Crystal	Space group	Functional	Remark	Result
t-ZrO<sub>2</sub>	-	DFT (PBEsol)	-	unit cell volume 66.52 Å³; number of atoms in the cell 6
PbZrO3	R-3	HSE06 hybrid DFT	doubtful: it relaxed to a cell whose proportions differ from the given one's by over 8%	unit cell volume (hexagonal axes, Z = 6) 570.9 Å³
L12 LaTl<sub>3</sub>	Pm-3m	PET-OMAD-S (machine-learned potential)	-	unit cell volume (Z = 1) 111.0 Å³; volume per atom 27.75 Å³
GdPt<sub>4</sub>Hg	F-43m	r2SCAN meta-GGA	-	unit cell volume 438.0 Å³; number of formula units Z 4; volume per atom 18.25 Å³